First-principles data

| compound | space group | system | functional | remark | result |
|---|---|---|---|---|---|
| Sr2NiPd3Sb4 | P-4m2 | - | r2SCAN | - | unscreened plasma energy of free electrons 3.91 eV; least unscreened plasma energy over polarisations 2.14 eV; lowest plasmon 13.41 eV; plasmonic quality −ε1/ε2 at 633 nm 0.58; sunlight absorbed by an opaque piece 41 %; daylight through a 10 nm film 51 % |
| TiCoNiSn | F-43m | - | r2SCAN | - | elastic constant (C11) 216 GPa; elastic constant (C12) 135 GPa; elastic constant (C44) 100 GPa |
| Ru₇Zr₄Si₆ | Im-3m, cubic | - | r2SCAN | - | nearest neighbours (Ru–Si) 2.51 Å; nearest neighbours (Zr–Ru) 2.84 Å |
| chalcopyrite lithium indium ditelluride | - | free holes | HSE06 with spin–orbit coupling | - | Seebeck coefficient at 600 K (doping 1e+18 per cm³) 585 μV/K; Seebeck coefficient at 600 K (doping 1e+19 per cm³) 389 μV/K; Seebeck coefficient at 600 K (doping 1e+20 per cm³) 205 μV/K; Seebeck coefficient at 600 K (doping 1e+21 per cm³) 73 μV/K |
| Al₂MnO₅ | Cc, monoclinic | - | r2SCAN | - | volume 9.0 Å³/atom |
| Bi₂Sc₂Ca₂P | I4/mmm, tetragonal | - | r2SCAN+rVV10 | - | volume 27.9 Å³/atom |
| C₇H₅FN₃S₄ | P-42₁m, tetragonal | - | r2SCAN+rVV10 | - | energy above hull 313 meV/atom; cohesive energy 4.67 eV/atom; density 1.91 g/cm³ |
| W5MoIr5Cu | Pm | Ta substituting for W (site 5 of 5), 1 in 10 | LDA | - | density of states within about 0.4 eV of the Fermi level 0.615 states/eV per atom |
| Sn(100) on LaInO3(100) (orthorhombic perovskite structure) | - | - | r2SCAN+rVV10 | this method failed a lab check: a work of adhesion's change between two substrates | work of separation 1.00 J/m²; work of adhesion (at most twice the metal's surface energy) 1.00 J/m²; contact angle 47 degrees |
| Ga₂CuAsS₂ | I-4m2, tetragonal | - | HSE06 with spin–orbit coupling | - | undoped Seebeck coefficient (a, 600 K) -522 μV/K; undoped Seebeck coefficient (a, 900 K) -340 μV/K; undoped Seebeck coefficient (c, 600 K) -559 μV/K; undoped Seebeck coefficient (c, 900 K) -356 μV/K |
| La4SnSe3 | I4/mmm | - | r2SCAN+D3(BJ) | - | density of states within about 0.4 eV of the Fermi level 0.445 states/eV per atom |
| tin(II) tungstate (110) | Pnna, orthorhombic | O-terminated, with O, O, W and O beneath, from the bulk band edges | HSE06 | - | surface electron affinity 4.17 eV |
| Rh₂PbLi₂O₆ | C2/m, monoclinic | - | r2SCAN with spin–orbit coupling | - | valence spin splitting 0.00 meV; valence spin splitting coefficient α 0.00 eV Å; conduction spin splitting 0.00 meV; conduction spin splitting coefficient α 0.00 eV Å |
| Pd₃K₄CsF₁₂ | Im-3, cubic | - | r2SCAN | - | plasma frequency 0.35 eV; rms Fermi velocity 0.38 ×10⁵ m/s; resistivity times mean free path 163 ×10⁻¹⁶ Ω m²; spin polarisation of current -100 % |
| cerium tetraboride | P4/mbm, tetragonal | - | r2SCAN | - | interband ε2 (3 eV) 9.5; interband ε2 (5 eV) 8.5 |
| MgLi₂B₃ (10-10) | P6₃/mmc, hexagonal | - | r2SCAN+rVV10 | - | work function 3.07 eV |